{"formula": "CaZnP", "sg": "C2/m", "case": "at 600 K", "xc": "r2SCAN", "median free path ℓ of the phonons that carry heat [nm]": 15, "median phonon group velocity (heat-carrying modes) [km s⁻¹]": 2.7, "median relaxation time τ of the heat carriers [ps]": 4.8}
{"formula": "Ba3Sr2", "sg": "R-3m", "xc": "r2SCAN", "calculated band-gap energy [eV]": 0.0}
{"formula": "C₁₄H₁₂Cl₃N₅Os", "sg": "C2/c", "xc": "r2SCAN+rVV10", "N–H nearest-neighbor distance [Å]": 1.02, "C–H nearest-neighbor distance [Å]": 1.08, "C–N nearest-neighbor distance [Å]": 1.33, "first-neighbor distance r(C–C) [Å]": 1.38, "Os–N nearest-neighbor distance [Å]": 1.63, "H–Cl nearest-neighbor distance [Å]": 2.31}
{"formula": "MAX-phase Ti₂AlN", "case": "T = 300 K", "xc": "r2SCAN", "force from third-order IFCs as % of that from second-order IFCs at classical thermal displacements": 13, "four-phonon scattering as a percentage of all scattering of heat-carrying phonons": 10, "wave-like tunneling share of κ_L in percent": 0.00}
{"formula": "CeCm₄O₁₀", "sg": "I4/mmm", "xc": "HSE06", "calculated single-spin-channel band gap [eV]": 3.95}
{"formula": "monoclinic lutetium oxyfluoride", "xc": "r2SCAN", "mass density [g/cm3]": 8.74, "formation energy with respect to competing phases [meV/atom]": -21, "cohesion energy [eV/atom]": 6.83}
{"formula": "Hf₂ZrCN₂", "sg": "P3m1", "case": "uniaxial strain ∥ [11-20]: +3%", "xc": "r2SCAN", "average volume per atom [Å3/atom]": 12}
{"formula": "Al6(BO3)5F3", "sg": "P63/m", "case": "(10-10) surface, ending in half a plane of F over 2 O", "xc": "r2SCAN", "Δz of surface F (positive away from the slab center) [Å]": 0.00}